DFT results

| Crystal | System | Theory | Remark | Result |
|---|---|---|---|---|
| LaSe (100)/YF3 (010) Schottky contact | - | r2SCAN+rVV10 with HSE06 band edges | this method failed a lab check: a barrier's change between two metals on one substrate | n-type SBH 1.86 eV; p-type SBH 8.45 eV |
| ZrRu (110)/AlSb (110) Schottky contact | - | r2SCAN+rVV10 with HSE06 band edges | this method failed a lab check: a barrier's change between two metals on one substrate | n-type SBH 0.79 eV; p-type SBH 0.76 eV |
| Pt (110)/Mg2Si (111) Schottky contact | - | r2SCAN+rVV10 with HSE06 band edges | this method failed a lab check: a barrier's change between two metals on one substrate | n-type SBH 0.23 eV; p-type SBH 0.31 eV |
| Fm-3m Al(110) on P-1 Fe3Al2Si3(001) | - | r2SCAN+rVV10 with HSE06 band edges | this method failed a lab check: a barrier's change between two metals on one substrate | n-type SBH 0.721 eV; p-type SBH 0.283 eV |
| Pb (100)/Sb2S3 (100) Schottky contact | - | r2SCAN+rVV10 with HSE06 band edges | this method failed a lab check: a barrier's change between two metals on one substrate | n-type SBH 0.225 eV; p-type SBH 1.56 eV |
| interface between Ir (001) and HfO2 (101) (tetragonal zirconia structure) | - | r2SCAN+rVV10 with HSE06 band edges | - | n-type SBH 3.13 eV |
| Re contact on InAs (100) | - | r2SCAN with HSE06 band edges | this method failed a lab check: a barrier's change between two contacts on one III–V crystal; this method failed a lab check: a barrier's change between two nitrides or other such compounds on Si or Ge | n-type SBH -0.322 eV; p-type SBH 0.571 eV |
| PtSi contact on Si (100), with interfacial C | - | r2SCAN with HSE06 band edges | this method failed its lab check | n-type SBH 0.69 eV; p-type SBH 0.43 eV |
| WNi4 contact on ZnO (000-1) | - | r2SCAN with HSE06 band edges | this method failed its lab check | n-type SBH 0.49 eV; p-type SBH 2.01 eV |
| ZrAl3 (101)/VS4 (11-1) Schottky contact | - | r2SCAN+rVV10 with HSE06 band edges | this method failed a lab check: a barrier's change between two metals on one substrate | n-type SBH 0.82 eV; p-type SBH 0.74 eV |
| Ni2Si (100)/PtS (101) Schottky contact | - | r2SCAN+rVV10 with HSE06 band edges | this method failed a lab check: a barrier's change between two metals on one substrate | n-type SBH 0.666 eV; p-type SBH 0.901 eV |
| Ti2Cu3 contact on 3C-SiC (100) | - | r2SCAN with HSE06 band edges | this method failed its lab check | n-type SBH -0.25 eV; p-type SBH 2.47 eV |
| TaN (10-10) [P-62m]/Fe2O3 (0001) Schottky contact | - | r2SCAN+rVV10 with HSE06 band edges | this method failed a lab check: a barrier's change between two metals on one substrate | n-type SBH 0.91 eV; p-type SBH 2.53 eV |
| Fm-3m HfB12(110) on R-3c TeO3(01-12) | - | r2SCAN+rVV10 with HSE06 band edges | this method failed a lab check: a barrier's change between two metals on one substrate | n-type SBH -0.159 eV; p-type SBH 3.31 eV |
| Fm-3m Ag(111) on Fdd2 Au2O3(010) | - | r2SCAN+rVV10 with HSE06 band edges | this method failed a lab check: a barrier's change between two metals on one substrate | n-type SBH 1.46 eV; p-type SBH 1.04 eV |
| Ta0.6Ho0.4O2.1/4H-SiC stack | - | r2SCAN with hybrid band edges | a learned potential made the glass; this method failed a lab check: barrier for electrons; 4f levels left out | barrier height for electrons going from 4H-SiC to Ta0.6Ho0.4O2.1 0.352 eV |
| Ge_Si substitutional impurity at the WSi2(110)∥Si(001) interface | 1.12×10¹⁴ per cm² | DFT-r2SCAN | an idealized interface; this method failed its lab check | electron SBH 0.58 eV; p-type SBH 0.20 eV |
| Pm-3m LaZn(110) on F-43m BAs(110) | - | r2SCAN+rVV10 with HSE06 band edges | this method failed a lab check: a barrier's change between two metals on one substrate | n-type SBH 1.38 eV; p-type SBH 0.371 eV |
| LaIr5 contact on O-terminated diamond (100) | - | r2SCAN with HSE06 band edges | this method failed its lab check | n-type SBH 3.69 eV; p-type SBH 1.60 eV |
| TiSi (001)/Cu2CdSiS4 (010) Schottky contact | - | r2SCAN+rVV10 with HSE06 band edges | this method failed a lab check: a barrier's change between two metals on one substrate | n-type SBH 1.01 eV; p-type SBH 1.35 eV |
| Y2BiO2 (101)/AlN (11-20) Schottky contact | - | r2SCAN+rVV10 with HSE06 band edges | this method failed a lab check: a barrier's change between two metals on one substrate | n-type SBH 2.35 eV; p-type SBH 3.29 eV |
| TiTe2 (0001)/MnF2 (100) Schottky contact | - | r2SCAN+rVV10 with HSE06 band edges | this method failed a lab check: a barrier's change between two metals on one substrate | n-type SBH 2.89 eV; p-type SBH 1.93 eV |
| Ta2Zr2O9/Ge7Sn stack | - | r2SCAN with hybrid band edges | a learned potential made the glass; this method failed its lab check | barrier height for electrons going from Ge7Sn to Ta2Zr2O9 2.338 eV; barrier height for holes going from Ge7Sn to Ta2Zr2O9 3.195 eV |
| ScAg4 contact on 3C-SiC (110) | - | r2SCAN with HSE06 band edges | this method failed its lab check | n-type SBH 0.67 eV; p-type SBH 1.55 eV |